First-principles data

Task: estimate the r2SCAN result for Nb4AuC2O [P-6m2].
Answer: mean atoms-in-molecules (AIM) basin volume for Nb 12.3 Å3, mean atoms-in-molecules (AIM) basin volume for Au 22.9 Å3, mean atoms-in-molecules (AIM) basin volume for C 11.0 Å3 and mean atoms-in-molecules (AIM) basin volume for O 11.8 Å3

Q: What does HSE06 give for Ag8Zr [I4/mmm]?
A: The mean density of states in a window of roughly ±0.2 eV centred on EF is 0.509 states/eV per atom.

Q: What does r2SCAN+D3(BJ) give for a freestanding sheet of Sb2S2Te (parallel bilayer, S-on-Sb stacking)?
A: The interlayer binding energy of the bilayer is 0.294 J m⁻².

Q: What does r2SCAN give for RbAuO2 [Cmcm]?
A: The zz component of the Rb electric-field-gradient tensor in its principal axis system is -1.25 ×10²¹ V/m², the rubidium electric field gradient (EFG) asymmetry parameter is 0.89, the Rb quadrupolar coupling magnitude is 4.03 MHz, the highest-frequency Rb NQR line is 2.27 MHz, the zz component of the O electric-field-gradient tensor in its principal axis system is -14.3 ×10²¹ V/m² and the oxygen electric field gradient (EFG) asymmetry parameter is 0.35.

Task: estimate the r2SCAN result for Tl2HfO3 [Cmcm].
Answer: E_f -2.09 eV per atom

Q: What does HSE06 give for TiTaCr4 [F-43m] (-1% (110) biaxial strain)?
A: The mean density of states in a window of roughly ±0.2 eV centred on EF is 0.397 states/eV per atom, the E_strain is 2.978 meV/atom and the mean in-plane stress (negative in compression) is -3.878 GPa.

Task: estimate the r2SCAN+rVV10 result for Mg2BeTeSe2 [P3m1].
Answer: shear modulus 21 GPa and modulus of elasticity 57 GPa

Task: estimate the r2SCAN result for ordered Y3Al0.5Ga0.5Se2 [C2/m] (+1% (001) biaxial strain) (remark: without LO-TO splitting).
Answer: highest-frequency Γ mode without LO–TO splitting 303 1/cm

Task: estimate the r2SCAN result for tungsten monohydride [P6_3/mmc] (remark: metallic, and in good metals electrons carry most of the heat).
Answer: B/G ratio 1.84, longitudinal elastic wave velocity (vl) 5.58 km/s, transverse speed of sound 3.14 km/s, average sound speed v_avg 3.49 km/s, θD 504 K and theoretical minimum κL 1.6 W/(m·K)

Task: estimate the r2SCAN+rVV10 result for ordered GeTe0.25Se0.75 [R3m].
Answer: zz component of the Te electric-field-gradient tensor in its principal axis system 2.52 ×10²¹ V/m², tellurium electric field gradient (EFG) asymmetry parameter 0.00, zz component of the Se electric-field-gradient tensor in its principal axis system -5.50 ×10²¹ V/m² and selenium electric field gradient (EFG) asymmetry parameter 0.58

Q: What does r2SCAN give for Ca3Ni4Ge2 [C2/m]?
A: The elastic stiffness constant C46 is 15.0 GPa.

Q: What does r2SCAN give for FePd6Sn [P4/mmm]?
A: The maximum spin moment within an atomic sphere is 3.62 μ_B.

Q: What does r2SCAN give for Sr2Pd3Cu [P63/mmc]?
A: The lightness (L*) is 77, the color coordinate a* is 2, the b* is 3 and the CIELAB chroma is 4.

Q: What does r2SCAN give for La3PdC [C2/m]?
A: The lightness (L*) is 76, the color coordinate a* is -1, the b* is 3 and the CIELAB chroma is 3.

Q: What does r2SCAN+rVV10 give for AgPSe3F6 [C2/m]?
A: The number of 4d electrons per silver atom in filled states is 9.9, the occupied Ag 4d band centre relative to the VBM is -2.61 eV, the number of 3p electrons per phosphorus atom in filled states is 0.8, the occupied P 3p band centre relative to the VBM is -8.36 eV, the number of 4p electrons per selenium atom in filled states is 3.7 and the occupied Se 4p band centre relative to the VBM is -3.16 eV.

Q: What does PBEsol give for Cu5Fe [Cmmm] (remark: doubtful: two programs disagree under PBEsol)?
A: The mean density of states in a window of roughly ±0.2 eV centred on EF is 0.794 states/eV per atom and the maximum local spin moment is 2.657 μ_B.